Simulation summary

crystal	symmetry	system	functional	result	lab value
BaPb2F6	P-3m1	-	r2SCAN, of the electrons alone, at long wavelengths	refractive index (RI) 1.687; optical birefringence 0.014	-
Li8AlN	P3m1	-	r2SCAN	ρ 0.87 g/cc; signed distance to the hull of all other phases (positive above) 48 meV atom⁻¹; E_coh 2.38 eV/atom; N(EF) 0.38 per eV per atom	-
Si: silicon with 1 As and 2 Ga added, and 1 Si removed, structure c63f11	-	-	PBEsol	energy difference ΔE with respect to the starting configuration 0.64 eV	-
KSbF6	I4/m	-	PBE0	formation enthalpy -2.67 eV/atom	-
Na2NbVO6	R3	-	PBEsol	calculated electronic band gap 2.90 eV	-
NiAs-type PtSn	-	-3.6% biaxial strain in the (0001) plane	optB88-vdW	DOS within ~0.2 eV of EF 0.501 states/eV per atom; average electron speed at the Fermi level 7.268 10⁵ m/s; ΔE vs. the undeformed cell 39.85 meV atom⁻¹; half-trace of the in-plane stress tensor (compression negative) -7.856 GPa	-
greenockite (CdS)	-	-	HSE06	calculated electronic band gap 2.00 eV	band gap = 2.5 eV (wurtzite)
Ag3SbS3	P6_3	-	r2SCAN+rVV10	calculated smallest direct gap 1.82 eV	-
L12 Ni3Ge	Pm-3m	+2.4% uniaxial strain along [111]	MACE-MPA-0 (machine-learned potential)	mean atomic volume 11.6 Å3/atom	-
ZrSn2	Fddd	-	r2SCAN	mean atomic volume 22.8 Å3/atom	-
ThUO2N2	R-3m	-	r2SCAN+rVV10	mean atomic volume 13.5 Å3/atom	-
Hg2Mo2O7	P-1	-	HSE06	calculated electronic band gap 3.22 eV	-